ordered BeTe0.5S0.5 [I-42d, No. 122], n-type conduction by r2SCAN + spin-orbit coupling → maximum power factor divided by relaxation time at room temperature 8.5 ×10¹⁰ W/(m K² s), maximum power factor divided by relaxation time at 600 K 24 ×10¹⁰ W/(m K² s), maximum power factor divided by relaxation time at 900 K 42 ×10¹⁰ W/(m K² s)
ZrCr2Se8 [P-3m1, No. 164], keeping the ZrMo2Se8 lattice by r2SCAN+rVV10 → N(E) within ~0.4 eV of EF 0.660 states/eV per atom